Calculated properties

r2SCAN predicts that BaO6Sb2 [P-31m, trigonal] has a unit-cell volume of 142.5 Å³, a number of atoms in the cell of 9 and a volume per atom of 15.83 Å³.

r2SCAN+rVV10 predicts that PbI2 [R3m] has a cell volume (hexagonal axes, 18 atoms) of 757.6 Å³.

BEEF-vdW gives CoRuTa [P63/mmc, hexagonal] a cell volume (6 atoms) of 83.98 Å³.

HISS gives Al3Hf2W [R-3m, rhombohedral] a unit cell volume (hexagonal axes) of 312.4 Å³ and a number of atoms in the cell of 18.

HSE06+D3 gives SeSi2 [Cmcm, orthorhombic] a unit cell volume of 263.5 Å³ and a number of atoms in the cell of 12.

r2SCAN gives Hf5VPd4 [Cmmm] a unit cell volume (Z = 2) of 368.0 Å³ and a volume per atom of 18.40 Å³.

TPSS predicts that Al3AsSb2 [P3m1] has a conventional cell volume of 165.7 Å³ and a number of formula units Z of 1.

HSE06 predicts that Bi2Mn4O9 [C2/c, monoclinic] has a volume of the conventional unit cell (Z = 4) of 732.6 Å³ and a volume per atom of 12.21 Å³.

MS0 predicts that CaOSZn [P63mc, hexagonal] has a unit cell volume (8 atoms) of 140.4 Å³.

PBE0-1/3 predicts that Cs2F6LiRh [P-3m1, trigonal] has a cell volume V (Z = 1) of 176.0 Å³ and a volume per atom of 17.60 Å³.

PBE predicts that As4Ga3In [P3m1, trigonal] has a volume of the unit cell (8 atoms) of 201.3 Å³.

SevenNet-l3i5 (machine-learned potential) predicts that Y2Sb [P4/nmm] has a conventional cell volume of 170.4 Å³, a number of formula units Z of 2 and a volume per atom of 28.41 Å³.

PBEsol predicts that Ba4FN3 [Pm-3m, cubic] has a volume of the conventional unit cell (Z = 1) of 172.4 Å³.

HSE06 predicts that Ti3O3(AsO4)2 [C2/c] has a cell volume of 1121 Å³ and a number of atoms in the cell of 64.

r2SCAN predicts that Cd5S3Se2 [I-4m2, tetragonal] has a volume of the conventional unit cell of 534.4 Å³ and a number of atoms in the cell of 20.

PET-OMAD-S (machine-learned potential) predicts that GeSb4Si2 [P21/m, monoclinic] has a conventional cell volume of 438.8 Å³, a number of atoms in the cell of 14 and a volume per atom of 31.34 Å³.

r2SCAN+rVV10 predicts that In17N18Sc [R3m, rhombohedral] has a unit cell volume (hexagonal axes, Z = 3) of 1662 Å³.

GFN1-xTB (tight binding) predicts that GeSi [I-4, tetragonal] has a unit cell volume of 461.9 Å³, a number of formula units Z of 10 and a volume per atom of 23.09 Å³.

r2SCAN gives Cu5GaSi [Cmcm, orthorhombic] a unit cell volume (28 atoms) of 350.3 Å³.

MACE-MPA-0 (machine-learned potential) predicts that FeN2Pb2 [I4/mmm, tetragonal] has a unit cell volume of 174.2 Å³ and a number of atoms in the cell of 10.

r2SCAN predicts that Mo4Re [I4/m, tetragonal] has a unit cell volume of 155.1 Å³, a number of formula units Z of 2 and a volume per atom of 15.51 Å³.

LDA predicts that cubic perovskite CsO3Ta has a unit cell volume of 66.86 Å³ and a number of atoms in the cell of 5.

r2SCAN predicts that BNiW [P-62m, hexagonal] has a unit cell volume of 92.43 Å³, a number of atoms in the cell of 9 and a volume per atom of 10.27 Å³.

r2SCAN gives ThCr2Si2-type Co2Si2Sr a volume of the unit cell (Z = 2) of 165.3 Å³ and a volume per atom of 16.53 Å³.